## IrY₁₄Li₂O₁₄I₁₈Cl in P-1, Ca-on-Y substitution
the study of a defect (r2SCAN, along one configuration coordinate) results
room-temperature width of the acceptor's emission band: 0.32 eV
defect's Huang-Rhys factor: 16.4